Simulation summary

Compound	Space group	Method	Result
B2 CoAl	Pm-3m	DFT (PBEsol)	total spin moment per formula unit 0.00 μB
CHf2P	P63/mmc, no. 194	DFT (r2SCAN)	net moment per formula unit 0.00 μB